We ran r²SCAN on KGe3TaO9 (space group P-6c2) and found that its energy above hull is 12 meV/atom, its cohesive energy is 5.49 eV/atom, its density is 4.47 g/cm³ and its formation energy with spin-orbit coupling is -2.205 eV/atom.